Formula; Space group; System; Functional; Aggregate shear-wave velocity VS [km/s]; Debye temperature from elastic wave velocities [K]
Zn2Si2PSb2As; P1; P1 order with 50% unlike pairs; PET-MAD-S 1.6 (machine-learned potential); 2.841; 327.0
Zr4TaNbSi4; #83; -; SevenNet-l3i5 (machine-learned potential); 3.175; 404.1
Au6In2BiSb3; #6; -; PET-OMat-S (machine-learned potential); 1.104; 128.5
ZrTi2Ag3Zn3In3; #35; -; MACE-MPA-0 (machine-learned potential); 1.910; 242.7
CsRb3Ca4As2Sb2; #107; -; PBEsol; 1.740; 172.6
NiPt5Cu4; #123; -; PBEsol; 2.170; 307.6
RuCu4Ag4; #139; -; PBEsol; 2.058; 286.3
TiCr2Ag9; #123; -; r2SCAN; 1.636; 212.8
TaMoCuPt; #47; -; PBEsol; 2.390; 325.9
FeCo2Ni2; R-3m; -; r2SCAN; 3.218; 484.2
Sn2Ge2S6SeTe; #8; -; PET-OMat-S (machine-learned potential); 2.278; 261.9
Fe5W3; R32; -; HSE06; 2.374; 330.8
NaAlSiO4; C2; -; SevenNet-l3i5 (machine-learned potential); 3.731; 513.1
MgZnSn2As4; #82; -; PET-OMAD-S (machine-learned potential); 2.204; 246.7
Zn2Cd2SSe2Te; Amm2; -; Stillinger-Weber (force field); 2.426; 272.5
La2TaNb3Ir4; #21; -; MACE-MPA-0 (machine-learned potential); 1.963; 236.7